DFT results

compound  space group  functional  result
BaLi₄As₂  No. 166  HSE06 hybrid DFT  cell volume (hexagonal axes, Z = 3) 429.1 Å³
Dy₂GaGe₂  No. 71  r2SCAN meta-GGA  cell volume (10 atoms) 212.5 Å³
ScSbS₂  No. 15  HSE06 hybrid DFT  cell volume 378.6 Å³; number of formula units Z 4
MgCd₂Cl₆  No. 12  PET-OMat-S+D3(BJ) (machine-learned potential)  cell volume (Z = 2) 436.3 Å³; volume per atom 24.24 Å³